Simulation summary

Au2Ga2Se3S [C2, no. 5] was studied in r²SCAN, where its phonon entropy at 50 K equals 66.4 J/(mol K), its phonon entropy at 100 K equals 141.6 J/(mol K), its phonon entropy at 200 K equals 251.2 J/(mol K), its phonon entropy at 298 K equals 324.0 J/(mol K), its phonon entropy at 600 K equals 459.2 J/(mol K) and its phonon entropy at 1000 K equals 560.0 J/(mol K).
aluminum phosphite (Al2(HPO3)3) [P63/m, no. 176] was studied in r²SCAN, where its phonon entropy at 50 K equals 12 J/(mol K), its phonon entropy at 100 K equals 44 J/(mol K), its phonon entropy at 200 K equals 128 J/(mol K), its phonon entropy at 298 K equals 207 J/(mol K), its phonon entropy at 600 K equals 405 J/(mol K) and its phonon entropy at 1000 K equals 586 J/(mol K).
Within r²SCAN, orthorhombic sodium tantalum oxide (NaTaO3) [Pnma, no. 62] is found to have a phonon entropy at 50 K of 7.0 J/(mol K), a phonon entropy at 100 K of 28.5 J/(mol K), a phonon entropy at 200 K of 73.5 J/(mol K), a phonon entropy at 298 K of 110.0 J/(mol K), a phonon entropy at 600 K of 186.5 J/(mol K) and a phonon entropy at 1000 K of 247.5 J/(mol K).
Within r2SCAN+U, CrZrSnO6 [P42nm, no. 102] is found to have a phonon entropy at 50 K of 7.2 J/(mol K), a phonon entropy at 100 K of 32.4 J/(mol K), a phonon entropy at 200 K of 99.0 J/(mol K), a phonon entropy at 298 K of 158.4 J/(mol K), a phonon entropy at 600 K of 292.5 J/(mol K) and a phonon entropy at 1000 K of 401.4 J/(mol K).
CaZn5 [P6/mmm, no. 191] was studied in r²SCAN, where its phonon entropy at 50 K equals 25.8 J/(mol K), its phonon entropy at 100 K equals 82.8 J/(mol K), its phonon entropy at 200 K equals 168.6 J/(mol K), its phonon entropy at 298 K equals 225.0 J/(mol K), its phonon entropy at 600 K equals 327.0 J/(mol K) and its phonon entropy at 1000 K equals 403.2 J/(mol K).
CaV4O9 [P4/n, no. 85] was studied in r2SCAN+U, where its phonon entropy at 50 K equals 11 J/(mol K), its phonon entropy at 100 K equals 52 J/(mol K), its phonon entropy at 200 K equals 153 J/(mol K), its phonon entropy at 298 K equals 244 J/(mol K), its phonon entropy at 600 K equals 445 J/(mol K) and its phonon entropy at 1000 K equals 612 J/(mol K).
Within r²SCAN, BaGa2SiS6 [P1] is found to have a phonon entropy at 50 K of 38 J/(mol K), a phonon entropy at 100 K of 103 J/(mol K), a phonon entropy at 200 K of 214 J/(mol K), a phonon entropy at 298 K of 296 J/(mol K), a phonon entropy at 600 K of 458 J/(mol K) and a phonon entropy at 1000 K of 583 J/(mol K).
hexagonal close-packed titanium (Ti) was studied in r²SCAN, where its phonon entropy at 50 K equals 1.7 J/(mol K), its phonon entropy at 100 K equals 8.1 J/(mol K), its phonon entropy at 200 K equals 20.6 J/(mol K), its phonon entropy at 298 K equals 29.5 J/(mol K), its phonon entropy at 600 K equals 46.2 J/(mol K) and its phonon entropy at 1000 K equals 58.8 J/(mol K). In experiments on it, the standard entropy is 30.72 J/(mol K) (298 K).
CrZrTaO6 [P42nm] was studied in r2SCAN+U, where its phonon entropy at 50 K equals 9.0 J/(mol K), its phonon entropy at 100 K equals 35.1 J/(mol K), its phonon entropy at 200 K equals 99.9 J/(mol K), its phonon entropy at 298 K equals 159.3 J/(mol K), its phonon entropy at 600 K equals 291.6 J/(mol K) and its phonon entropy at 1000 K equals 400.5 J/(mol K).
Within r²SCAN, Sr2CuRhO6 [I4/m] is found to have a phonon entropy at 50 K of 17 J/(mol K), a phonon entropy at 100 K of 63 J/(mol K), a phonon entropy at 200 K of 158 J/(mol K), a phonon entropy at 298 K of 234 J/(mol K), a phonon entropy at 600 K of 392 J/(mol K) and a phonon entropy at 1000 K of 515 J/(mol K).
InGaF6 [R-3] was studied in r²SCAN, where its phonon entropy at 50 K equals 14.4 J/(mol K), its phonon entropy at 100 K equals 51.2 J/(mol K), its phonon entropy at 200 K equals 127.2 J/(mol K), its phonon entropy at 298 K equals 188.0 J/(mol K), its phonon entropy at 600 K equals 313.6 J/(mol K) and its phonon entropy at 1000 K equals 412.8 J/(mol K).
Within r2SCAN+rVV10, C20H20MnN2O8 [P-1, no. 2] is found to have a phonon entropy at 50 K of 56 J/(mol K), a phonon entropy at 100 K of 163 J/(mol K), a phonon entropy at 200 K of 347 J/(mol K), a phonon entropy at 298 K of 510 J/(mol K), a phonon entropy at 600 K of 959 J/(mol K) and a phonon entropy at 1000 K of 1423 J/(mol K).
Cu2HgGeTe2Se2 [C2, no. 5] was studied in r2SCAN+rVV10, where its phonon entropy at 50 K equals 62.4 J/(mol K), its phonon entropy at 100 K equals 143.2 J/(mol K), its phonon entropy at 200 K equals 260.0 J/(mol K), its phonon entropy at 298 K equals 335.2 J/(mol K), its phonon entropy at 600 K equals 471.2 J/(mol K) and its phonon entropy at 1000 K equals 572.8 J/(mol K).
YScO2(O2) [Cm, no. 8] was studied in r²SCAN, where its phonon entropy at 50 K equals 3.0 J/(mol K), its phonon entropy at 100 K equals 18.0 J/(mol K), its phonon entropy at 200 K equals 61.8 J/(mol K), its phonon entropy at 298 K equals 102.6 J/(mol K), its phonon entropy at 600 K equals 192.6 J/(mol K) and its phonon entropy at 1000 K equals 265.2 J/(mol K).
Within r²SCAN, WNiP2 [P63/mmc, no. 194] is found to have a phonon entropy at 50 K of 5.6 J/(mol K), a phonon entropy at 100 K of 24.4 J/(mol K), a phonon entropy at 200 K of 64.8 J/(mol K), a phonon entropy at 298 K of 96.8 J/(mol K), a phonon entropy at 600 K of 161.2 J/(mol K) and a phonon entropy at 1000 K of 211.2 J/(mol K).
Within r2SCAN+rVV10, Sr3TaP3O [Pnma, no. 62] is found to have a phonon entropy at 50 K of 27.2 J/(mol K), a phonon entropy at 100 K of 85.6 J/(mol K), a phonon entropy at 200 K of 181.6 J/(mol K), a phonon entropy at 298 K of 249.6 J/(mol K), a phonon entropy at 600 K of 380.8 J/(mol K) and a phonon entropy at 1000 K of 480.8 J/(mol K).